* RuPd4IrSi3 [Amm2]: DFT-HSE06 theoretical band gap Eg 0.00 eV
* GaTa4Te4S4 [F-43m]: r2SCAN+rVV10 magnetic polarization J 0.035 T
* Al6(BO3)5F3 [P63/m], electrons: HSE06+SOC 600 K Seebeck coefficient when doped to 1e+18 carriers per cubic centimeter -512 uV/K, 600 K Seebeck coefficient when doped to 1e+19 carriers per cubic centimeter -316 uV/K, 600 K Seebeck coefficient when doped to 1e+20 carriers per cubic centimeter -138 uV/K
* cesium indium plutonium iodide (CsIn₂PuI₆) [P1, #1]: r2SCAN+U magnetic polarization J 0.12 T
* barium calcium silver arsenide (BaCaAg₂As₂) [P-3m1, #164], +2% (11-20) biaxial strain: PET-MAD-S 1.6 (machine-learned potential) E_strained − E_unstrained 5.781 meV atom⁻¹, mean in-plane stress σ∥ (positive = tensile) 1.817 GPa
* yttrium scandium ruthenium telluride (Y₃Sc₃RuTe₂) [P-62m, #189]: DFT-r2SCAN Vzz(Y) -6.20 ×10²¹ V/m², EFG asymmetry parameter η at the Y site 0.70, Vzz(Sc) -2.34 ×10²¹ V/m², EFG asymmetry parameter η at the Sc site 0.61, abs(CQ) for Sc 12.4 MHz, highest nuclear quadrupole resonance frequency of scandium 2.56 MHz
* Zr₈C₃Sb₂N₃ [P-3m1, #164]: DFT-r2SCAN bare intraband plasma frequency ħω_p 3.79 eV, minimum Drude plasma frequency over polarization directions 2.44 eV, energy of the lowest plasmon mode 16.22 eV, plasmonic quality factor −ε1/ε2 at 633 nm 0.40, solar absorptance at zero transmittance 39 %, visible transmittance T_vis at a film thickness of 10 nm 29 %
* KCu₂Cl₄F [P2₁/c, #14]: DFT-r2SCAN maximum magnetic moment on an individual atom 0.63 μ_B, magnetic polarization J 0.00 T, FM stabilisation energy against the most favourable competing order -4 meV per magnetic atom
* PtSe₂O₅ [C2/c, #15]: r2SCAN+rVV10 shear modulus μ 14.8 GPa, elastic modulus 37.6 GPa, Poisson's ratio 0.27, mass density 6.22 g/cm3, bulk modulus of elasticity 27.1 GPa, A^U 4.3
* intermetallic BaZn₂GaSn [I4mm, #107]: DFT-r2SCAN real part of the dielectric constant at a wavelength of 633 nm 5.8, imaginary part of the dielectric function at 633 nm 21
* cadmium beryllium selenide (Cd₃BeSe₄) [P-43m, #215], Cd vacancy (V_Cd), under the most favorable growth conditions for the defect: r2SCAN+rVV10 with HSE06 band edges (remark: further charges may be stable) formation energy for EF in the middle of the band gap 1.41 eV
* ordered Ge₀.₉Sn₀.₁ [I-4, #82], -1.6% (001) biaxial strain: GFN1-xTB (tight binding) N(E) within ~0.2 eV of EF 0.027 states/eV per atom, E_strained − E_unstrained 4.367 meV atom⁻¹, mean in-plane stress σ∥ (positive = tensile) -1.751 GPa
* intermetallic CuAl [P2₁3, #198]: DFT-r2SCAN Cu 3d partial density of states at the Fermi level per eV per Cu atom 0.092, Al 3p partial density of states at the Fermi level per eV per Al atom 0.21
* intermetallic YPd₂Pt₃ [P6/mmm, #191]: DFT-r2SCAN electron occupation of the 4d subshell per yttrium atom 1.8, Y 4d-band center vs. EF (occupied states) -3.10 eV, electron occupation of the 4d subshell per palladium atom 9.3, Pd 4d-band center vs. EF (occupied states) -3.08 eV, electron occupation of the 5d subshell per platinum atom 9.0, Pt 5d-band center vs. EF (occupied states) -3.40 eV
* cesium sulfide (Cs₂S) [Pnma, #62]: DFT-HSE06 ion-clamped dielectric constant 3.66, optical refractive index 1.91, birefringence 0.027, reflectance in the transparent region below the gap 0.098, αe 13.1 Å³ per formula unit
* platinum silicide (Pt₃Si₂) [Cmcm, #63], (130) surface: DFT-r2SCAN workfunction 5.07 eV
* sodium mercury oxide (Na₂HgO₂) [I4/mmm, #139], T = 600 K: DFT-r2SCAN lattice thermal conductivity κL in the a direction 2.3 W m⁻¹ K⁻¹, phonon thermal conductivity along b 2.3 W m⁻¹ K⁻¹, c-axis phonon thermal conductivity kph 3.7 W m⁻¹ K⁻¹
* As2O5 [P41212], Ge on As's site, site 4a at 0.1 0.1 0: r2SCAN with HSE06 band edges zero-phonon line for electron capture in charge state 0 2.16 eV, Franck-Condon shift dFC for capture of an electron by a center of charge 0 1.30 eV, mean phonon energy of the q → q − 1 electron-capture transition with q = 0 64 meV, Huang–Rhys factor (lower bound) for electron capture in the 0 charge state 20.4, configuration-coordinate crossing-point barrier for electron capture by the 0 charge state 0.14 eV, emission peak energy for radiative electron capture in charge state 0 0.86 eV
* tetragonal ZnF₂(110)/cubic InSb(110) heterojunction: r2SCAN+rVV10 with HSE06 band edges valence band offset ΔEv (positive if lower in InSb) -4.78 eV, conduction band offset ΔEc (positive if lower in InSb) 1.28 eV
* Cs2GeCl6 [Fm-3m], electrons: HSE06+SOC 900 K Seebeck coefficient when doped to 1e+18 carriers per cubic centimeter -572 uV/K, 900 K Seebeck coefficient when doped to 1e+19 carriers per cubic centimeter -375 uV/K, 900 K Seebeck coefficient when doped to 1e+20 carriers per cubic centimeter -188 uV/K, 900 K Seebeck coefficient when doped to 1e+21 carriers per cubic centimeter -52 uV/K
* scandium titanium nitride (Sc₅Ti₃N₈) [R-3m, #166]: DFT-r2SCAN CIELAB lightness L* 49, redness (a*) -14, colour coordinate b* -10, C* (CIELAB color) 18
* copper aluminum tin selenide (CuAlSnSe₄) [Imma, #74]: DFT-r2SCAN NN Cu–Se separation 2.43 angstrom, NN Al–Se separation 2.59 angstrom, NN Sn–Se separation 2.69 angstrom
* ludwigite-type Ni₂AlO₂(BO₃): r2SCAN+U splitting between the top valence band and the next same-spin band 0.18 eV
* calcium cadmium oxide (CaCd₂O₃) [P-3m1, #164]: DFT-HSE06 theoretical direct band gap 2.33 eV, theoretical band gap including spin-orbit coupling 2.32 eV
* intermetallic Fe₂Ni₈Al [C2/m, #12]: DFT-r2SCAN E_f -0.18 eV per atom
* barium calcium tungsten oxide (Ba₂CaWO₆) [C2/m, #12], conduction electrons: r2SCAN+SOC 600 K Seebeck coefficient when doped to 1e+18 carriers per cubic centimeter -695 uV/K, 600 K Seebeck coefficient when doped to 1e+19 carriers per cubic centimeter -497 uV/K, 600 K Seebeck coefficient when doped to 1e+20 carriers per cubic centimeter -302 uV/K, 600 K Seebeck coefficient when doped to 1e+21 carriers per cubic centimeter -130 uV/K
* CaFe4Sn6 [I-42m]: DFT-r2SCAN E_f 0.01 eV per atom
* nickel antimonide (Ni₅Sb₂) [C2/m, #12]: PBEsol+DMFT at 600 K with a fixed double counting proportion of states on the magnetic ions at the poorer edge of the DMFT band gap, defined as 0 if the gap is absent or set by a broad band 0.00 %
* BiIn₂Se₄I [Pnma, #62]: r2SCAN+SOC spin splitting ΔEVB 0.00 meV, α (VB spin splitting) 0.00 eV Å, magnitude of the conduction-band spin splitting 0.00 meV, CB spin-splitting coefficient α 0.00 eV Å
* glassy hafnium niobium yttrium oxide (Nb/(Hf+Nb+Y) = 0.31, Y/(Hf+Nb+Y) = 0.18): r2SCAN+rVV10 (remark: a learned potential made the glass) ρ 7.14 g/cm3
* AuGeTeO₆ [C2/c, #15]: DFT-r2SCAN stiffness coefficient c44 31.4 GPa, stiffness coefficient c55 25.6 GPa, stiffness coefficient c66 61.7 GPa, stiffness coefficient c15 -0.5 GPa, stiffness coefficient c25 -9.9 GPa, stiffness coefficient c35 3.2 GPa
* orthorhombic AgCNS [Pnnm, #58], -2% [001] uniaxial strain: DFT-PBEsol theoretical smallest direct gap 2.158 eV